At the vdW-DF-cx level, cubic RbOs2O6 in Fd-3m shows a volume of the conventional unit cell of 1041 Å³ and a number of atoms in the cell of 72.
According to MACE-MPA-0 (machine-learned potential), rhombohedral Cd4HgS5 in R-3m has a volume of the conventional unit cell (hexagonal axes) of 633.5 Å³ and a number of atoms in the cell of 30.
At the vdW-DF3-opt1 level, Hf3ZrN4 in Cmmm shows a volume of the conventional unit cell (16 atoms) of 185.5 Å³.
At the r2SCAN meta-GGA level, Au2Pb5 in R-3m shows a volume of the conventional unit cell (hexagonal axes) of 613.6 Å³ and a number of formula units Z of 3.
At the r2SCAN meta-GGA level, tetragonal Sr2Rh3AgSn4 in P-4m2 shows a volume of the conventional unit cell (Z = 1) of 229.5 Å³.
At the r2SCAN meta-GGA level, wurtzite aluminum antimonide shows a volume of the conventional unit cell (4 atoms) of 118.2 Å³.
According to PET-OMat-S (machine-learned potential), triclinic InAl3SbAs3 in P1 has a volume of the conventional unit cell of 424.4 Å³ and a number of atoms in the cell of 16.
According to revPBE, rocksalt niobium monocarbide has a volume of the conventional unit cell of 91.16 Å³ and a number of atoms in the cell of 8.